DFT results

Calculations on V9Cr3Ni4 [P-42m] with DFT-PBEsol yield a unit-cell volume (16 atoms) of 191.2 Å³.
With DFT-r2SCAN, we obtain for Nb3WS6 [P6322] a volume of the unit cell of 355.4 Å³, a number of formula units Z of 2 and a volume per atom of 17.77 Å³.
With DFT (LDA), we obtain for tetragonal CdO2Sn [#129] a conventional cell volume of 129.1 Å³, a number of formula units Z of 2 and a volume per atom of 16.14 Å³.
With DFT-r2SCAN, we obtain for cubic IrY2 [#225] a conventional cell volume (12 atoms) of 311.9 Å³ and a volume per atom of 25.99 Å³.
With PET-OMAD-S (machine-learned potential), we obtain for Hg2SSe [P3m1] a unit cell volume of 108.1 Å³ and a number of formula units Z of 1.
With DFT-PBEsol, we obtain for BaCa2MgSn2O8 [P-3] a cell volume V (14 atoms) of 201.9 Å³.
With DFT-r2SCAN, we obtain for Nb2V3Si [P63/mmc] a unit cell volume of 175.8 Å³, a number of formula units Z of 2 and a volume per atom of 14.65 Å³.
With DFT-HSE06, we obtain for hexagonal AlCuHf [#187] a unit cell volume (3 atoms) of 49.68 Å³ and a volume per atom of 16.56 Å³.
With DFT (LDA), we obtain for In2NP [Cm] a unit cell volume (24 atoms) of 474.3 Å³.
Calculations on Cs2PdPt3O6 [R-3m] with DFT-r2SCAN yield a cell volume V (hexagonal axes) of 659.2 Å³ and a number of atoms in the cell of 36.
With PET-MAD-S 1.6 (machine-learned potential), we obtain for MgAgBr3 [R-3] a cell volume V (hexagonal axes, 30 atoms) of 825.3 Å³.
With r²SCAN+rVV10, we obtain for orthorhombic In2Te3 [#58] a unit cell volume (20 atoms) of 725.8 Å³ and a volume per atom of 36.29 Å³.
With DFT-PBEsol, we obtain for hexagonal LuTe [#194] a unit cell volume (4 atoms) of 105.8 Å³.
Calculations on tetragonal Al6Cu2FeRu3 [#107] with PET-OMat-S (machine-learned potential) yield a unit cell volume of 317.3 Å³ and a number of atoms in the cell of 24.
Calculations on orthorhombic Ca2O6TiZr [#38] with PET-OMAD-S+D3(BJ) (machine-learned potential) yield a conventional cell volume of 252.1 Å³ and a number of formula units Z of 2.
With r²SCAN+D3(BJ), we obtain for triclinic NbS8SnWZr [#2] a unit-cell volume of 261.5 Å³ and a number of atoms in the cell of 12.
Calculations on Cd3Cu2O5 [Immm] with DFT-PBEsol yield a volume of the conventional unit cell of 235.5 Å³, a number of atoms in the cell of 20 and a volume per atom of 11.77 Å³.
With r²SCAN+rVV10, we obtain for tetragonal F4Ge7Se12 [#81] a unit cell volume of 562.4 Å³ and a number of formula units Z of 1.
With r²SCAN+rVV10, we obtain for orthorhombic AlCaKTe3 [#63] a volume of the unit cell (24 atoms) of 817.4 Å³.
Calculations on orthorhombic Si3SnZr2 [#20] with DFT-r2SCAN yield a cell volume of 436.1 Å³ and a number of formula units Z of 4.
Calculations on HfZrTiPtAu2Al3 [Pm] with DFT-r2SCAN yield a unit cell volume of 157.5 Å³ and a number of formula units Z of 1.
Calculations on tetragonal KSe8 [#119] with DFT-r2SCAN (remark: doubtful: it relaxed to a cell whose proportions differ from the given one's by over 8%) yield a volume of the unit cell (Z = 2) of 636.8 Å³.
With DFT-r2SCAN, we obtain for monoclinic GeP a unit cell volume of 546.5 Å³, a number of formula units Z of 12 and a volume per atom of 22.77 Å³.
Calculations on tetragonal Cl4La2MnO2 [#115] with r²SCAN+rVV10 yield a conventional cell volume of 190.0 Å³ and a number of atoms in the cell of 9.